First-principles data

Crystal; Symmetry; System; Method; Remark; Result
ScPdGa; #62; (101) slab, outermost layer Pd, subsurface Sc2Ga; r2SCAN; -; isotropic surface stress f (tensile positive) 1.0 N/m
SrCu2GeS4; #154; -; r2SCAN; -; "m_e* (∥ ab) 0.66 m_e; effective electron mass in the c direction 0.66 m_e"
non-crystalline Si0.77B0.23O1.885; -; -; r2SCAN; a learned potential made the glass; low-frequency dielectric constant 3.698
NaLiZnGeSe4; #7; -; DD-r²SCANH; -; theoretical smallest valence-to-conduction band gap at the same k-point 3.378 eV
α-iron disilicide; -; -1.6% biaxial strain in the (001) plane; PBEsol; -; lowest Γ-point phonon frequency excluding acoustic modes (imaginary reported as negative) 235.7 cm-1
BeGeN2; I-42d; Ge on Be's site, in equilibrium with the phases into which the crystal would decompose; r²SCAN with HSE06 band edges; further charges may be stable; "charge-state +2 formation energy (E_F at the VB maximum) -2.17 eV; charge-state 0 formation energy (E_F at the VB maximum) 5.12 eV"
MnRhIrPt; Pmmm; -; r2SCAN; -; largest sphere-integrated spin magnetic moment 3.77 Bohr magnetons
C28H28Cl6Fe2N4O2S2; #2; -; r²SCAN+rVV10; -; "average atomic basin volume of nitrogen from Bader analysis 13.3 Å3; average atomic basin volume of hydrogen from Bader analysis 5.8 Å3; average atomic basin volume of iron from Bader analysis 10.2 Å3; average atomic basin volume of carbon from Bader analysis 9.4 Å3; average atomic basin volume of oxygen from Bader analysis 16.5 Å3; average atomic basin volume of sulfur from Bader analysis 32.1 Å3"
VMn2As; #225; -; r2SCAN; -; "imaginary part of the interband dielectric function at 3 eV 15; imaginary part of the interband dielectric function at 5 eV 12"
InF2; #12; -; r2SCAN; -; "linear pressure coefficient of E_g 17.2 meV/GPa; theoretical ∂E_g/∂(ln V) -0.68 eV; theoretical derivative of the smallest direct gap with respect to ln V -2.52 eV; K 39.6 GPa"
Ag5Cu4; #139; -; MACE-MPA-0 (machine-learned potential); -; lowest Γ-point phonon frequency excluding acoustic modes (imaginary reported as negative) 75.00 cm-1
3C-carborundum; #216; -; r²SCAN with spin–orbit coupling; -; undoped Seebeck coefficient at 900 K in the density-of-states scattering model -907 μV/K
γ-manganese tetraphosphide; -; -; r2SCAN; -; "hole Fröhlich parameter α_h 0.277; polaron binding energy for holes 14 meV; m_pol (holes) 1.5 m_e; mean energy of the longitudinal polar phonons 50 meV"
MnZrO3; #148; -; r²SCAN+U; -; ΔE to next VB (same spin) 0.07 eV
Mg2SiSeS3; #1; -; PBEsol; -; ΔE_f -1.0 eV per atom
CaMgPd2Ga2; #164; -; r2SCAN; -; "bare plasma frequency ω_pl 5.94 eV; root mean square (RMS) electron velocity on the Fermi surface 8.44 ×10⁵ m/s; electrical resistivity times electron MFP 12.4 ×10⁻¹⁶ Ω m²; ω_p,min 4.10 eV; plasma frequency along the direction where it is highest 6.68 eV; resistivity scaling figure of merit ρλ for the best axis 10.2 ×10⁻¹⁶ Ω m²"
Mg3Au12In; #123; -; SCAN+rVV10; -; DOS within ~0.4 eV of E_F 0.316 states/eV per atom
WNiRhPt; I-4m2; -; r2SCAN; -; "nearest-neighbour Ni–Rh distance 2.68 Å; nearest-neighbour W–Pt distance 2.68 Å; nearest-neighbour W–Rh distance 2.68 Å"
Mn6O5F7; P1; -; r²SCAN+U; -; "E_above_hull 53 meV atom⁻¹; density 4.38 g/cm³"
non-crystalline Al–Mg–O (28.6 at.% Al, 14.3 at.% Mg and 57.1 at.% O); -; N-for-O substitution (NO); HSE06; "this method failed its lab check; a learned potential made the glass"; "σ of ε(+1/0) − E_VBM over sites 0.33 eV; σ of ε(0/-1) − E_VBM over sites 0.41 eV; σ of ε(+1/-1) − E_VBM over sites 0.31 eV"
Sc3Hf2ZrNi6; #12; -; r2SCAN; -; "DOS within ~0.4 eV of E_F 0.788 states/eV per atom; highest zone-center phonon frequency of the computed cell 239.8 cm-1"
O3-NaRhO2; -; Na on the Rh site (NaRh); r²SCAN with HSE06 band edges; -; "number of unpaired spins in charge state +1 3; number of unpaired spins in charge state 0 2; number of unpaired spins in charge state -1 1; number of unpaired spins in charge state -2 0.00"
BaBi2S4; #63; (001) slab, outermost layer S, subsurface Bi, from the bulk band edges; HSE06; -; surface ionisation energy 5.9 eV
Sn3Sb2As; #139; -; r²SCAN+rVV10; -; "occupied Sb 5p band center relative to the Fermi level -3.07 eV; number of electrons in occupied 4s states per As atom 1.7; occupied As 4s band center relative to the Fermi level -10.55 eV; number of electrons in occupied 4p states per As atom 3.6; occupied As 4p band center relative to the Fermi level -2.82 eV"